Computed values

LaNi2Cu [R-3m] by r²SCAN → La 5d partial density of states at the Fermi level per eV per La atom 0.73, La 4f partial density of states at the Fermi level per eV per La atom 0.047, Ni 3d partial density of states at the Fermi level per eV per Ni atom 0.50, Cu 3d partial density of states at the Fermi level per eV per Cu atom 0.17
Ta$_{2}$Ir$_{3}$B$_{5}$ [Imm2] by r²SCAN → Ta 5d partial density of states at the Fermi level per eV per Ta atom 0.39, Ir 5d partial density of states at the Fermi level per eV per Ir atom 0.34, B 2p partial density of states at the Fermi level per eV per B atom 0.11
AcPdSb [P6$_{3}$/mmc] by r2SCAN+rVV10 → Ac 6d partial density of states at the Fermi level per eV per Ac atom 0.24, Ac 5f partial density of states at the Fermi level per eV per Ac atom 0.016, Pd 4d partial density of states at the Fermi level per eV per Pd atom 0.028, Sb 5s partial density of states at the Fermi level per eV per Sb atom 0.002, Sb 5p partial density of states at the Fermi level per eV per Sb atom 0.049
TaRu$_{5}$Ga$_{4}$ [P4/mmm] by r²SCAN → Ta 5d partial density of states at the Fermi level per eV per Ta atom 0.12, Ru 4d partial density of states at the Fermi level per eV per Ru atom 0.92, Ga 4s partial density of states at the Fermi level per eV per Ga atom 0.008, Ga 4p partial density of states at the Fermi level per eV per Ga atom 0.12